Calculated properties

Sc3SiN (Cmcm, #63) by r2SCAN => 44 component of the elastic stiffness tensor in Voigt notation 95.5 GPa, 55 component of the elastic stiffness tensor in Voigt notation 93.9 GPa, 66 component of the elastic stiffness tensor in Voigt notation 94.4 GPa
Ti4Fe3CaO12 (Im-3, #204) by r2SCAN+U and HSE06 (remark: has imaginary modes) => electronic contribution to the dielectric constant 5.78, index of refraction (n) 2.40, refractive index anisotropy (Δn) 0.000, normal-incidence reflectance below the band gap 0.170, αe 30.7 Å³ per formula unit, ωLO,max 774 cm^-1
Zn2Ni5V (I4/mmm, #139) by r2SCAN => occupation n_3d per V atom 3.9, barycentre of the filled part of the V 3d band referenced to the Fermi energy -2.62 eV, occupation n_3d per Ni atom 8.9, barycentre of the filled part of the Ni 3d band referenced to the Fermi energy -2.01 eV, occupation n_3d per Zn atom 10, barycentre of the filled part of the Zn 3d band referenced to the Fermi energy -7.46 eV
In3Pt12Mo (P4/mmm, #123) by r2SCAN (remark: metallic, and in good metals electrons carry most of the heat) => bulk-to-shear modulus ratio 2.96, vl 4.29 km/s, transverse speed of sound 2.07 km/s, average sound velocity 2.33 km/s, ΘD 275 K, κL,min 0.74 W m-1 K-1
Ca3PCl3 (Pm-3m, #221) by r2SCAN+rVV10 => heat capacity per unit mass at constant volume and 298 K 0.634 kJ/(kg K)
UY2Na3Se6 (C2/m, #12) by r2SCAN+rVV10 shifted to the HSE06 gap => computed absorption threshold measured from the band-gap energy 0.08 eV, direct absorption onset at α = 10 μm⁻¹ 1.68 eV, direct absorption coefficient at 589 nm 3.3 per μm, maximum theoretical PV efficiency for a 0.5-micrometer-thick absorber (direct absorption only) 28.9 %
InNi2Zr2Sb (I-42d, #122), holes in the valence band by r2SCAN with spin–orbit coupling (remark: The undoped crystal's own electrons and holes change the coefficient by 10 μV/K or more up to 10¹⁹ per cm³ at 600 K and up to 10²⁰ at 900 K, and the second set's often at heavier doping and lower temperature too. Those values, of which some even have their sign reversed, hang on the gap, and on giving electrons and holes the same relaxation time. HSE06 gives these bands a gap of 0.58 eV) => thermoelectric power at 600 K and a carrier density of 1e+18 cm⁻³ -12 μV K⁻¹, thermoelectric power at 600 K and a carrier density of 1e+19 cm⁻³ 522 μV K⁻¹, thermoelectric power at 600 K and a carrier density of 1e+20 cm⁻³ 370 μV K⁻¹, thermoelectric power at 600 K and a carrier density of 1e+21 cm⁻³ 176 μV K⁻¹
Al3Ga5TeSe7 (P3m1, #156), -0.75% biaxial strain parallel to (0001) by r2SCAN+D3(BJ) => lowest optical-branch frequency at the BZ center (negative for an imaginary mode) 12.26 cm^-1